DFT results

crystal & space group & theory & result \\
\hline
Rh5RuSc6 & Cmmm & r2SCAN & average Bader charge of Sc 1.56 e; average Bader charge of Ru -1.55 e; average Bader charge of Rh -1.56 e \\
HfPd & P4/nmm & HSE06 & computed energy gap 0.00 eV \\
CoGa2S4 & I-4 & r2SCAN & elastic stiffness C11 73.1 GPa; elastic stiffness C12 37.2 GPa; elastic stiffness C13 39.1 GPa; elastic stiffness C33 81.1 GPa; elastic stiffness C44 43.4 GPa; elastic stiffness C66 45.0 GPa \\
CoCs2O3 & Cmce & r²SCAN+U & E_hull 0.0 meV/atom; mass per unit volume 4.76 g cm⁻³ \\